DFT results

r2SCAN meta-GGA gives B3 Fe1 (C2/m) (remark: the magnetic order is undecided) a total spin moment of 0.00 μB per formula unit.